HSE gives InCl3 (space group C2/m) a volume of the conventional unit cell (16 atoms) of 509.8 Å³ and a volume per atom of 31.86 Å³.
N12 gives Cu2HgSiS4 (space group Pc) a volume of the conventional unit cell of 302.9 Å³, a number of atoms in the cell of 16 and a volume per atom of 18.93 Å³.
PET-MAD-S 1.6+D3(BJ) (machine-learned potential) predicts that gamma-GaSe has a volume of the conventional unit cell (hexagonal axes) of 292.6 Å³ and a number of atoms in the cell of 12.
GGA-PBEsol predicts that ReWMo2O12 (space group I4mm) has a unit cell volume of 438.9 Å³ and a number of formula units Z of 2.
GGA-PBEsol gives WCo (space group Pmma) a cell volume of 50.77 Å³ and a number of atoms in the cell of 4.
HSE gives Mg5TaO6 (space group C2/m) (remark: doubtful: a missing or small moment may come from starting with too little spin, or none) a cell volume of 236.7 Å³, a number of atoms in the cell of 24 and a volume per atom of 9.862 Å³.
MACE-MPA-0 (machine-learned potential) gives Y2O2Cl5 (space group Cmmm) a unit cell volume of 481.1 Å³, a number of formula units Z of 2 and a volume per atom of 26.73 Å³.
r²SCAN predicts that Y3Sc4Se8 (space group C2/m) has a unit cell volume (Z = 2) of 699.6 Å³.